DFT results

Crystal & Symmetry & Functional & Result \\
\hline
tetragonal Ti₃B₂ & P4/mbm & HISS & volume of the conventional unit cell 115.6 Å³; number of atoms in the cell 10 \\
cubic NaZnSb & F4̄3m & r2SCAN meta-GGA & unit cell volume 296.0 Å³; number of formula units Z 4 \\
tetragonal NbCu₂Al & P4/mmm & HSE06 hybrid DFT & unit cell volume (Z = 1) 55.97 Å³ \\
hexagonal CaYNi₂As₂ & P6₃/mmc & r2SCAN meta-GGA & unit cell volume (12 atoms) 225.0 Å³; volume per atom 18.75 Å³ \\
tetragonal Fe₂AgAl₃ & P4/mmm & r2SCAN meta-GGA & volume of the conventional unit cell 80.46 Å³; number of atoms in the cell 6 \\
diamond-cubic Ge & Fd3̄m & r2SCAN meta-GGA & cell volume V (8 atoms) 182.6 Å³ \\
SrRu2GeP & I4mm & PET-OMat-S (machine-learned potential) & volume of the conventional unit cell 187.8 Å³; number of formula units Z 2; volume per atom 18.78 Å³ \\
monoclinic ZrSe₂ & P2₁/c & MACE-MPA-0 (machine-learned potential) & volume of the unit cell 281.8 Å³; number of atoms in the cell 12 \\
ZnO & F-43m & PET-MAD-S 1.6+D3(BJ) (machine-learned potential) & unit cell volume 93.37 Å³; number of formula units Z 4 \\
rhombohedral Ga₄InN₅ & R3̄m & DFT (PBEsol) & volume of the unit cell (hexagonal axes) 301.1 Å³; number of formula units Z 3 \\
rhombohedral ordered ZnSe₀.₅Te₀.₅ & R3m & AM05 & unit cell volume (hexagonal axes) 312.7 Å³; number of atoms in the cell 12 \\
Cd2Ge & Fm-3m & r2SCAN meta-GGA & volume of the unit cell 278.4 Å³; number of formula units Z 4 \\
monoclinic Ga₂Al₂GeO₈ & C2/m & r2SCAN meta-GGA & unit cell volume (26 atoms) 266.5 Å³ \\
orthorhombic CaCuGa₂ & Cmcm & r2SCAN meta-GGA & unit-cell volume (16 atoms) 295.7 Å³ \\
tetragonal Cr₄Al & I4/mmm & r2SCAN meta-GGA & unit cell volume (Z = 2) 133.3 Å³; volume per atom 13.33 Å³ \\
monoclinic CrS & - & DFT (PBE) & volume of the conventional unit cell (8 atoms) 122.0 Å³; volume per atom 15.25 Å³ \\
cubic NbPt₃ & Pm3̄m & r2SCAN meta-GGA & cell volume V (Z = 1) 62.75 Å³ \\
hexagonal Zr₂Co₃Ga & P6₃/mmc & DFT (PBEsol) & cell volume V (12 atoms) 166.0 Å³ \\
orthorhombic FeSiB & Cmcm & r2SCAN meta-GGA & unit cell volume (12 atoms) 119.8 Å³; volume per atom 9.980 Å³ \\
pseudobrookite-type Sc₂TiO₅ & - & r²SCAN+rVV10 & cell volume (Z = 4) 397.1 Å³ \\
triclinic Rb₂KTaSe₄ & P1̄ & r2SCAN meta-GGA & unit cell volume (Z = 2) 609.6 Å³ \\
rhombohedral InSbTe₂ & R3̄m & DFT (PBEsol) & unit cell volume (hexagonal axes) 369.6 Å³; number of atoms in the cell 12 \\
cubic NbN & Fm3̄m & SCAN & unit-cell volume 87.45 Å³; number of formula units Z 4; volume per atom 10.93 Å³ \\
tetragonal Ta₃W₃N₄ & P4mm & PET-OMat-S (machine-learned potential) & volume of the unit cell 118.8 Å³; number of formula units Z 1; volume per atom 11.88 Å³ \\